First-principles data

Formula; Space group; Theory; Result
monoclinic NaLaP4O12; P21/c, No. 14; r²SCAN; "C44 22.5 GPa; C55 27.1 GPa; C66 37.5 GPa; C15 1.8 GPa; C25 0.3 GPa; C35 2.8 GPa"
triclinic Sc3MoMn8; P1, No. 1; r²SCAN; "C44 64.4 GPa; C55 59.8 GPa; C66 59.9 GPa; C14 8.6 GPa; C15 2.6 GPa; C16 1.8 GPa"